DFT results

At the SCAN+rVV10 level, CdInLa2 [P4/mmm, No. 123] shows a unit cell volume (Z = 1) of 120.7 Å³ and a volume per atom of 30.18 Å³. According to r2SCAN+rVV10, LaAsS [P4mm, No. 99] has a unit cell volume (12 atoms) of 286.1 Å³. According to r²SCAN, Bi4PdBa2 [Amm2, No. 38] has a unit cell volume of 477.1 Å³, a number of formula units Z of 2 and a volume per atom of 34.08 Å³. At the r²SCAN level, SnPtTe [Pca21, No. 29] shows a unit cell volume (Z = 4) of 280.4 Å³. According to MACE-MPA-0 (machine-learned potential), WHfNa2O6 [R-3, No. 148] has a unit cell volume (hexagonal axes) of 373.5 Å³ and a number of formula units Z of 3. At the rev-vdW-DF2 level, BiBa6B3S12 [P21/c, No. 14] shows a unit cell volume (88 atoms) of 2217 Å³ and a volume per atom of 25.19 Å³. At the PET-OMat-S+D3(BJ) (machine-learned potential) level, Ga6AlP7 [R3m] shows a unit cell volume (hexagonal axes, 42 atoms) of 847.7 Å³. At the GGA-PBEsol level, Ti2TcRh [Fm-3m] shows a unit cell volume of 229.3 Å³ and a number of atoms in the cell of 16. At the vdW-DF3-opt1 level, BeCaO2 [I-42d] shows a unit cell volume (Z = 4) of 160.6 Å³. At the r2SCAN+rVV10 level, BiSmPo [Pnma, No. 62] shows a unit cell volume of 379.6 Å³ and a number of formula units Z of 4. At the r²SCAN level, Pt4Mg2SrGe4 [I-42m, No. 121] shows a unit cell volume (22 atoms) of 430.5 Å³. At the TPSS level, CaYCuAg [F-43m] shows a unit cell volume (16 atoms) of 360.2 Å³. According to r2SCAN+rVV10, NbSnCl7 [Cm, No. 8] has a unit cell volume (Z = 2) of 506.9 Å³. At the GGA-PBE level, WSiC2 [R3m, No. 160] shows a unit cell volume (hexagonal axes, Z = 3) of 141.1 Å³ and a volume per atom of 11.76 Å³. According to PBE+D3(BJ), TlCsI3 [Pm-3m, No. 221] has a unit cell volume (5 atoms) of 235.5 Å³ and a volume per atom of 47.09 Å³. At the rVV10 level, α-tin selenide [Pnma, No. 62] shows a unit cell volume (Z = 4) of 231.1 Å³ and a volume per atom of 28.89 Å³. According to rev-vdW-DF2, In3PAs2 [I-4m2, No. 119] has a unit cell volume (12 atoms) of 342.9 Å³. According to GGA-PBEsol, SMoO6 [P21/m, No. 11] has a unit cell volume (16 atoms) of 205.5 Å³. At the r2SCAN+rVV10 level, ψ-In2Au3 shows a unit cell volume (5 atoms) of 104.0 Å³ and a volume per atom of 20.81 Å³. According to GGA-PBEsol, TaHf2Si2 [P4/mbm, No. 127] has a unit cell volume of 168.1 Å³, a number of formula units Z of 2 and a volume per atom of 16.81 Å³. At the r²SCAN level, MgK6O4 [P63mc, No. 186] shows a unit cell volume (Z = 2) of 406.3 Å³. According to GGA-PBEsol, GaInPSb [Pmm2, No. 25] has a unit cell volume of 107.4 Å³ and a number of formula units Z of 1. At the r²SCAN level, Al12Ag13LaO26 [P-1, No. 2] shows a unit cell volume (52 atoms) of 598.5 Å³. According to GGA-PBEsol, Al2Ga3N2Sb2P [Cm, No. 8] has a unit cell volume (20 atoms) of 367.9 Å³.